compound, symmetry, system, functional, remark, result
LaNaOS, P4/nmm, -, BLYP, doubtful, directionally averaged hole effective mass (harmonic mean) 0.858 m_e
Ag2AuTlTiSe4, "P-42m, tetragonal", -, DFT (PBEsol), -, directionally averaged hole effective mass (harmonic mean) 0.488 m_e; c11 59.36 GPa; c12 32.96 GPa; c13 34.09 GPa; c33 64.57 GPa
radium oxide (RaO), "P6_3/mmc, hexagonal", -, DFT (PBEsol), doubtful, directionally averaged hole effective mass (harmonic mean) 1.074 m_e
C4F6, R-3m, at 6 GPa, rVV10, doubtful, directionally averaged hole effective mass (harmonic mean) 4.496 m_e
calcium indium sulfide (CaIn2S4), "R3m, rhombohedral", -, TM, doubtful, directionally averaged hole effective mass (harmonic mean) 1.625 m_e
In4AlGaP4Sb2, P1, -, DFT (r2SCAN), doubtful, directionally averaged hole effective mass (harmonic mean) 0.147 m_e
Be3PbS4, "P-43m, cubic", -, DFT (r2SCAN), -, directionally averaged hole effective mass (harmonic mean) 0.647 m_e
SiAsS, "P-1, triclinic", "nanosheet, thickness 1 layer", rev-vdW-DF2, -, directionally averaged hole effective mass (harmonic mean) 0.875 m_e
Fr2Se2S, "Cmc2_1, orthorhombic", -, DFT (r2SCAN), doubtful, directionally averaged hole effective mass (harmonic mean) 3.982 m_e
lanthanum bromide (LaBr3), "R-3, rhombohedral", -, DFT (LDA), -, directionally averaged hole effective mass (harmonic mean) 0.975 m_e; shear modulus (VRH average) 2.30 GPa; Hill Young's modulus E_H 6.35 GPa; c11 14.90 GPa; c12 13.37 GPa
CsSrBi, P4/nmm, at 3 GPa, DFT (PBEsol), -, directionally averaged hole effective mass (harmonic mean) 0.633 m_e; optical transition energy (median) 3.242 eV
C8H6O4S2W, "P-1, triclinic", -, rVV10, -, directionally averaged hole effective mass (harmonic mean) 3.577 m_e